Computed values

1. manganese metasilicate (space group Pbcn), (010) facet, top layer MnO2, then Mn: r2SCAN+U surface formation energy 0.92 J/m^2
2. Ca-Zr-Nb-In compound CaZr2NbIn2 (space group P4/mmm), (001) facet: PBEsol surface formation energy 0.98 J/m^2
3. palladium aluminate (space group I-42d), (411) facet: r2SCAN (remark: may be polar) surface formation energy 1.46 J/m^2
4. AlSSbZn (space group R3m), (11-20) facet: r2SCAN surface formation energy 0.36 J/m^2
5. NbV2Si (niobium vanadium silicide) (space group P4_2/mmc), (112) facet: r2SCAN surface formation energy 2.16 J/m^2
6. HgIn4Te3 (mercury indium telluride) (space group P2/c), (121) facet: r2SCAN+rVV10 surface formation energy 0.34 J/m^2
7. Zr3NiPt2ZnAl2 (space group Amm2), (010) surface, ending in Zr over Pt: r2SCAN surface formation energy 2.15 J/m^2
8. Hf2Co2H (hafnium cobalt hydride) (space group Cmce), (111) facet: PBEsol surface formation energy 2.00 J/m^2
9. BaGeLaPd4Si3 (space group P4/nmm), (001) facet, same facet, different termination: PBEsol surface formation energy 0.87 J/m^2
10. O6Pd2SeTe (space group Pm), (101) facet: r2SCAN+rVV10 (remark: may be polar) surface formation energy 0.77 J/m^2
11. Sc2Ni6B (space group Fm-3m), (311) surface: r2SCAN surface formation energy 2.06 J/m^2
12. CN3Nb2Ta2 (space group P-3m1), (11-20) facet, slab thickness = 7.7 Å: PBEsol surface formation energy 2.71 J/m^2
13. ordered Ag2Te0.5S2.5 (space group I4/m), (301) facet: r2SCAN surface formation energy 0.38 J/m^2
14. Sc5Se4Te4 (space group C2/m), (001) facet: r2SCAN+rVV10 surface formation energy 0.29 J/m^2
15. sodium nickel oxide (space group Pmmn), (100) facet, slab thickness = 8.4 Å: r2SCAN+rVV10 surface formation energy 2.06 J/m^2
16. Ni-Ga-Al compound Ni2GaAl2 (space group P-3m1), (01-11) facet, without spin polarization: r2SCAN surface formation energy 1.65 J/m^2